Y2CrZnAs2O2 (P-4m2) by DFT-r2SCAN => formation energy from the elements -2.01 eV atom⁻¹
BaAl2Te4 (P4/nbm) by r2SCAN+rVV10 => formation energy from the elements -1.06 eV atom⁻¹
ZrCu4Ga (F-43m) by RPA@r2SCAN => formation energy from the elements -0.14 eV atom⁻¹
NaAlSbH (R-3m) by DFT-r2SCAN => formation energy from the elements -0.38 eV atom⁻¹
Cd2PtO4 (cadmium platinum oxide) (Pbam) by DFT-HSE06 => formation energy from the elements -0.89 eV atom⁻¹
MnSb2F12 (P-1) by r2SCAN+U+rVV10 => formation energy from the elements -2.59 eV atom⁻¹
SrOs2O6 (P-31m) by RPA@r2SCAN => formation energy from the elements -1.49 eV atom⁻¹
Al2Se3 (I41md) by r2SCAN+rVV10 => formation energy from the elements -0.97 eV atom⁻¹ [experimental value: Al2Se3 (phase not stated): formation enthalpy -135 kcal/mol (298 K)]
C12H8Br2CoN4 (Pnnm) by r2SCAN+rVV10 => formation energy from the elements 0.02 eV atom⁻¹
Sr4CoTiO8 (Cmmm) by r2SCAN+U => formation energy from the elements -2.83 eV atom⁻¹
Sc-Ru-Rh compound Sc2RuRh (P4/mmm) by DFT-r2SCAN => formation energy from the elements -0.85 eV atom⁻¹
Ca-Ag-Ga compound Ca4AgGa3 (Pmm2) by DFT-r2SCAN => formation energy from the elements -0.45 eV atom⁻¹